| Crystal | Symmetry | Method | Result |
|---|---|---|---|
| Bi3LaSr3 | R3c, No. 161 | r²SCAN+rVV10 | cell volume (hexagonal axes, 42 atoms) 1525 Å³; volume per atom 36.32 Å³ |
| Ti4Co5Ni | P4/mmm | GGA-PBEsol | cell volume (Z = 1) 121.2 Å³ |
| L10 NiFe | - | MACE-MPA-0 (machine-learned potential) | cell volume 22.77 Å³; number of formula units Z 1; volume per atom 11.38 Å³ |
| tetragonal barium yttrium tantalate | - | PET-OMAD-S+D3(BJ) (machine-learned potential) | cell volume (Z = 2) 291.3 Å³ |
| InLa2Te | Cmcm, No. 63 | GGA-PBEsol | cell volume (16 atoms) 516.1 Å³ |
| CmB4O8 | C2/c, No. 15 | r²SCAN | cell volume (52 atoms) 448.2 Å³ |
| Sr2ZrTiO6 | Pm | r²SCANh | cell volume 174.1 Å³; number of atoms in the cell 10 |
| Fe4BaCsAs4 | Cmmm, No. 65 | r²SCAN | cell volume 451.0 Å³; number of atoms in the cell 20; volume per atom 22.55 Å³ |
| WSiC2 | P3m1 | GGA-PBEsol | cell volume (Z = 2) 91.83 Å³ |
| TiZr | P-3m1, No. 164 | EAM (force field) | cell volume (4 atoms) 82.37 Å³ |
| ScInO3 | R3c, No. 161 | GGA-PBEsol | cell volume (hexagonal axes) 365.9 Å³; number of formula units Z 6 |
| TaWGe2Si2 | Cm, No. 8 | GGA-PBEsol | cell volume 175.4 Å³; number of formula units Z 2 |
| tin antimonide (SnSb) | P63/mmc, No. 194 | GGA-PBE | cell volume 120.2 Å³; number of formula units Z 2; volume per atom 30.06 Å³ |
| BaCd2Sb2 | P-3m1 | GGA-PBEsol | cell volume (5 atoms) 157.3 Å³; volume per atom 31.45 Å³ |
| Al2Ir3Ta | P4/mmm, No. 123 | PET-MAD-S 1.6 (machine-learned potential) | cell volume (Z = 1) 85.98 Å³ |
| Be2MgTe3 | Cc, No. 9 | r²SCAN | cell volume 624.7 Å³; number of formula units Z 4 |